formula, symmetry, case, functional, remark, result
NH4NiGa2(PO4)3·2H2O, C2/c, -, r²SCAN+U, -, electron density of states mass 17 m_e; effective density of conduction states at 300 K 1.7e+21 per cm³; distance to the next conduction band of its spin 0.00 eV; distance to the conduction bottom of the other spin 0.23 eV; hole mass 5.8 m_e; hole density of states mass 3.8 m_e
NaLi2MnO4, Pmn21, -, r²SCAN+U, -, Curie temperature 11 K; mean field temperature 15 K; Curie Weiss temperature 15 K; magnon bandwidth 7.1 meV; spin wave stiffness 14 meV Å²; exchange stiffness 0.12 pJ/m
TaMnIrNi, Pmmm, -, PET-OMat-S (machine-learned potential), -, lowest optical phonon at the zone centre (negative if imaginary) 126.5 cm⁻¹
U2SbN2, I4/mmm, "(100) face, thickness t = 7.6 Å", r²SCAN, -, net moment 0.29 μB/atom
PtTiO4, Cmmm, temperature: 300, Boltzmann equation in r²SCAN+U, -, "mean lattice thermal conductivity in r2SCAN+U at 300 K 28.7 W/(m K); lattice thermal conductivity in its worst direction at 300 K by the Boltzmann equation in r2SCAN+U 18.44 W/(m K); ratio of the best direction's lattice thermal conductivity to the worst's at 300 K by the Boltzmann equation in r2SCAN+U 2.63; mean width of the phonons, as a share of their frequency, at 300 K by the Boltzmann equation in r2SCAN+U 1.84 %; share of the lattice thermal conductivity that is tunnelling between modes at 300 K by the Boltzmann equation in r2SCAN+U 1.34 %"
ordered Cd0.8Zn0.2Se, I-4m2, -, r²SCAN, -, lowest optical phonon at the zone centre (negative if imaginary) 34.70 cm⁻¹
GaSF, P3m1, -, r²SCAN+rVV10, -, energy of formation -1.62 eV/atom
BaY2ZrTe6, P-31m, -, HSE, -, calculated least direct gap 1.51 eV; calculated band gap with spin-orbit coupling 0.91 eV
CmHI2, R3m, -, r²SCAN+rVV10, -, field gradient Vzz (H) -0.38 ×10²¹ V/m²; field gradient's asymmetry (H) 0.02; quadrupole coupling size (H) 0.026 MHz; highest NQR line (H) 0.020 MHz
ordered Cd0.25Zn0.75S, P-43m, Li substitutional on Cd, r²SCAN with HSE06 band edges, further charges may be stable, transition level above valence band (+1/-1) 0.29 eV; transition level below conduction band (+1/-1) 2.65 eV
Zr6N5, C2/m, -, GGA-PBEsol, -, energy of formation -1.81 eV/atom
CdIn2SiO6, R3, R3 order with 38% unlike pairs, SevenNet-0 (machine-learned potential), -, volume 11.7 Å³/atom